Simulation summary

TaNbCuAl3 (space group R3m) by DFT (PBEsol) → bulk modulus 167 GPa
FeMnSe2 (space group P-4m2, tetragonal) by r²SCAN+rVV10 → bulk modulus 24 GPa
Hf6ON (space group R-3, rhombohedral) by DFT (r2SCAN) → bulk modulus 159 GPa
Zn2GeTe4 (space group I-42m, tetragonal) by r²SCAN+rVV10 → bulk modulus 35 GPa
Co2Cr3N (space group P4_132, cubic) by DFT (r2SCAN) → bulk modulus 176 GPa
YScNi2Zn (space group Imm2) by DFT (r2SCAN) → bulk modulus 103 GPa
NiGaSb (space group R-3m) by PET-OMat-S (machine-learned potential) → bulk modulus 89 GPa
SnZrScC (space group P6_3mc, hexagonal) by DFT (PBEsol) → bulk modulus 119 GPa
Zn2Pt2ZrSr (space group P-3m1, trigonal) by DFT (r2SCAN) → bulk modulus 86 GPa
vanadium phosphorus trisulfide (VPS3) (space group Pnnm, orthorhombic) by r²SCAN+rVV10 → bulk modulus 65 GPa
VHfS4 (space group C2/m, monoclinic) by r²SCAN+rVV10 → bulk modulus 40 GPa
BiPbAgTe3 (space group P3m1, trigonal) by r²SCAN+rVV10 → bulk modulus 48 GPa
Zr3Sr2O8 (space group C2/m, monoclinic) by DFT (r2SCAN) → bulk modulus 115 GPa
Sc2In2N (space group R-3m) by DFT (r2SCAN) → bulk modulus 91 GPa
Bi2PbS4 (space group Pnma, orthorhombic) by MS2 → bulk modulus 27 GPa [expt.: bulk modulus 51 GPa (galenobismutite, single crystal, third-order Birch-Murnaghan fit to 20.9 GPa, X-ray diffraction under pressure)]
Na2CdSnSe3S (space group P1) by DFT (PBEsol) → bulk modulus 24 GPa